Computed values

At the r2SCAN level, Cd₂Sn₂S₃Se (No. 8) shows a unit cell volume (16 atoms) of 371.1 Å³.
At the r2SCAN level, Nb₂MoO₈ (No. 35) shows a unit cell volume (22 atoms) of 308.2 Å³.
At the r2SCAN+rVV10 level, KZnPO₄ (No. 33) shows a unit cell volume of 396.2 Å³ and a number of formula units Z of 4.
At the LDA level, ScLiSSe (No. 160) shows a unit cell volume (hexagonal axes, 12 atoms) of 240.4 Å³.
At the HSE06 level, CsK₂RbAu₂P₂ (No. 6) shows a unit cell volume of 252.1 Å³ and a number of atoms in the cell of 8.
According to EAM (force field), WCu₆Ni (No. 123) has a unit cell volume of 95.90 Å³, a number of formula units Z of 1 and a volume per atom of 11.99 Å³.
At the r2SCAN level, Pd₂PtGa (No. 127) shows a unit cell volume of 118.3 Å³ and a number of atoms in the cell of 8.
According to LAK, Pb3ZrTiSnO9 (Cm) has a unit cell volume (30 atoms) of 424.1 Å³.
At the r2SCAN level, NaSrYH₆ (No. 143) shows a unit cell volume of 112.6 Å³ and a number of atoms in the cell of 9.
At the r2SCAN level, Mg3Zn3S2Se2Te2 (C2) shows a unit cell volume of 606.3 Å³, a number of formula units Z of 2 and a volume per atom of 25.26 Å³.
At the LDA level, YAgSSe (R-3m) shows a unit cell volume (hexagonal axes, 24 atoms) of 520.7 Å³.
According to PBEsol, HfNbNi (Ima2) has a unit cell volume (Z = 4) of 193.8 Å³ and a volume per atom of 16.15 Å³.
At the SCAN+rVV10 level, TaCoCu₄ (No. 216) shows a unit cell volume (Z = 4) of 285.5 Å³.
At the LDA level, PbCdTe₂ (No. 8) (remark: doubtful) shows a unit cell volume of 239.5 Å³, a number of formula units Z of 2 and a volume per atom of 29.94 Å³.
At the r2SCAN level, Mg₃In₅ (No. 65) shows a unit cell volume of 375.5 Å³ and a number of formula units Z of 2.
At the r2SCAN level, BaRh₂GeP (No. 107) shows a unit cell volume of 208.5 Å³, a number of formula units Z of 2 and a volume per atom of 20.85 Å³.
At the LDA level, Mg2AgSb (Fm-3m) shows a unit cell volume (16 atoms) of 321.4 Å³.
At the LDA level, Hg₂Zn₃S₄Se (No. 44) shows a unit cell volume of 430.8 Å³, a number of atoms in the cell of 20 and a volume per atom of 21.54 Å³.
At the r2SCAN level, CaDyTiNbO4N2 (Pc) shows a unit cell volume of 236.6 Å³ and a number of atoms in the cell of 20.
At the MEAM (force field) level, MnCo₃ (No. 47) shows a unit cell volume of 44.81 Å³ and a number of atoms in the cell of 4.
At the rev-vdW-DF2 level, CNOF₅ (No. 1) shows a unit cell volume of 117.1 Å³ and a number of formula units Z of 1.
According to PET-MAD-S 1.6+D3(BJ) (machine-learned potential), CN₆O (No. 62) has a unit cell volume (32 atoms) of 425.2 Å³.
At the r2SCAN level, LiMg₂Ir (No. 225) shows a unit cell volume of 251.8 Å³ and a number of formula units Z of 4.
According to SevenNet-l3i5 (machine-learned potential), CuZn₅O₆ (No. 115) has a unit cell volume of 147.6 Å³ and a number of atoms in the cell of 12.
At the HSE06 level, Ti₂Nb₄Mo₈AlAg (No. 12) shows a unit cell volume of 512.6 Å³, a number of formula units Z of 2 and a volume per atom of 16.02 Å³.
At the Stillinger-Weber (force field) level, Cd₂Zn₄SSe₅ (No. 8) shows a unit cell volume (24 atoms) of 572.9 Å³ and a volume per atom of 23.87 Å³.
At the PET-OMat-S (machine-learned potential) level, Sr₄PdPb (No. 31) shows a unit cell volume of 448.3 Å³ and a number of atoms in the cell of 12.
At the PBEsol level, Zr₂SbP (No. 194) shows a unit cell volume of 164.8 Å³ and a number of formula units Z of 2.
At the r2SCAN level, LaYCN2O2 (P3m1) shows a unit cell volume (7 atoms) of 106.9 Å³.
At the PBEsol level, ordered Sr₁.₅Ca₀.₅Zn (No. 123) shows a unit cell volume (6 atoms) of 202.3 Å³.
According to HSE12s, Mg2GdCu (I4/mmm) has a unit cell volume of 173.1 Å³ and a number of formula units Z of 2.
According to r2SCAN+U, Cs₃Fe₃Ru₂O₁₂ (No. 1) has a unit cell volume (20 atoms) of 328.4 Å³ and a volume per atom of 16.42 Å³.